When AuGe2S2 (space group C2/m) is calculated with r²SCAN+rVV10 (remark: elastically unstable), the elastic stiffness constant C46 is 2.9 GPa. We ran r²SCAN+rVV10 on Cs3KCdCl6 (space group R-3c) and found that its Cl 3p orbital occupancy per atom is 5.8 and its Cl 3p-band center vs. VBM (occupied states) is -0.72 eV. We ran r²SCAN on TiMnGa2 (space group P4/mmm) and found that its bulk resistivity times mean free path along the axis where the product is largest is 11.6 ×10⁻¹⁶ Ω m² and its spin polarisation of the current is 11 %. We ran r²SCAN with HSE06 band edges on a Sb_Sn center in ilmenite-type calcium stannate and found that its no. of unpaired electrons for defect charge +1 is 0.00, its no. of unpaired electrons for defect charge 0 is 1 and its no. of unpaired electrons for defect charge -1 is 0.00. When Pb2MgS2Se (space group I4/mmm) is calculated with PBEsol (remark: without LO-TO splitting), the highest Γ-point phonon frequency is 266 cm^-1. We ran r²SCAN+rVV10 on SrSn3Se4 (space group Pm) and found that its elastic stiffness constant C11 is 52.7 GPa, its elastic stiffness constant C12 is 36.9 GPa, its elastic stiffness constant C13 is 11.4 GPa, its elastic stiffness constant C22 is 75.5 GPa, its elastic stiffness constant C23 is 12.3 GPa and its elastic stiffness constant C33 is 65.8 GPa. We ran r²SCAN + SOC on free carriers (electrons) in BaBi2O6 (space group Fddd) and found that its thermopower S with 1e+18 carriers/cm³ at 300 K is -396 μV K⁻¹, its thermopower S with 1e+19 carriers/cm³ at 300 K is -207 μV K⁻¹ and its thermopower S with 1e+20 carriers/cm³ at 300 K is -66 μV K⁻¹. We ran r²SCAN on a (110) slab of CaNiAs (space group I41md) (without spin polarization) and found that its electron work function is 3.73 eV.